First-principles data

Formula  Symmetry  Theory  Remark  Result
tetragonal PbZn₄S₅  I4/mmm, tetragonal  PET-OMat-S (machine-learned potential)  without LO-TO splitting  highest Γ-point phonon frequency 304 cm-1
VB3  Amm2  r2SCAN  -  V 3d electron count per atom (filled states) 3.9; occupied V 3d band centre relative to EF -3.32 eV; B 2p electron count per atom (filled states) 2.5; occupied B 2p band centre relative to EF -6.33 eV